According to OFR2, orthorhombic MoPd (space group Pmma) (+4.5% (100) biaxial strain) has a density of electronic states g(E) within roughly 0.2 eV on either side of the Fermi level of 0.869 states/eV per atom and an average Fermi velocity of 3.363 10⁵ m/s. According to HSEsol, the (110) surface of tetragonal MnCoGa (space group I4mm) (8.3 Å slab) (remark: doubtful: the run may have ended in a false, metastable or unconverged electronic or spin state) has a density of electronic states g(E) within roughly 0.2 eV on either side of the Fermi level of 0.234 states/eV per atom, an electron spin polarization in an energy window around E_F of 23.01 % and a largest local spin magnetic moment μ_spin of 3.928 μB.